1. trigonal GaTi$_{3}$CN (P$\bar{3}$m1): r2SCAN interband imaginary permittivity ε″ at 3 eV 12, interband imaginary permittivity ε″ at 5 eV 11
2. monoclinic Mo$_{2}$Tm$_{2}$C$_{3}$ (C2/m): r2SCAN interband imaginary permittivity ε″ at 3 eV 13, interband imaginary permittivity ε″ at 5 eV 8.6
3. LaYIn2 (P4/mmm): r2SCAN interband imaginary permittivity ε″ at 3 eV 9.9, interband imaginary permittivity ε″ at 5 eV 5.6
4. tetragonal In$_{5}$PtPd$_{4}$ (P4/mmm): r2SCAN interband imaginary permittivity ε″ at 3 eV 9.4, interband imaginary permittivity ε″ at 5 eV 7.2
5. monoclinic AlCu (Cm): r2SCAN interband imaginary permittivity ε″ at 0.5 eV 59, interband imaginary permittivity ε″ at 0.75 eV 53, interband imaginary permittivity ε″ at 1 eV 41, interband imaginary permittivity ε″ at 1.25 eV 48, interband imaginary permittivity ε″ at 1.5 eV 50, interband imaginary permittivity ε″ at 2 eV 41
6. TiSb2 (C2/m): r2SCAN interband imaginary permittivity ε″ at 3 eV 22, interband imaginary permittivity ε″ at 5 eV 10
7. orthorhombic Pu$_{2}$LuO$_{6}$ (Immm): r2SCAN+U interband imaginary permittivity ε″ at 3 eV 3.0, interband imaginary permittivity ε″ at 5 eV 4.4
8. monoclinic Ru$_{2}$CaSrSi$_{4}$ (Pm): r2SCAN interband imaginary permittivity ε″ at 3 eV 12, interband imaginary permittivity ε″ at 5 eV 7.5
9. hexagonal GaPtMg (P6$_{3}$/mmc): r2SCAN interband imaginary permittivity ε″ at 3 eV 9.0, interband imaginary permittivity ε″ at 5 eV 5.0
10. orthorhombic ZnIr$_{2}$Sr$_{2}$ (Immm): r2SCAN interband imaginary permittivity ε″ at 3 eV 11, interband imaginary permittivity ε″ at 5 eV 5.4
11. hexagonal Cu$_{2}$Ni$_{3}$Sc (P6/mmm): r2SCAN interband imaginary permittivity ε″ at 0.5 eV 78, interband imaginary permittivity ε″ at 0.75 eV 76, interband imaginary permittivity ε″ at 1 eV 49, interband imaginary permittivity ε″ at 1.25 eV 35, interband imaginary permittivity ε″ at 1.5 eV 28, interband imaginary permittivity ε″ at 2 eV 16
12. cubic Ni$_{4}$NbMg (F$\bar{4}$3m): r2SCAN interband imaginary permittivity ε″ at 0.5 eV 156, interband imaginary permittivity ε″ at 0.75 eV 73, interband imaginary permittivity ε″ at 1 eV 53, interband imaginary permittivity ε″ at 1.25 eV 38, interband imaginary permittivity ε″ at 1.5 eV 32, interband imaginary permittivity ε″ at 2 eV 22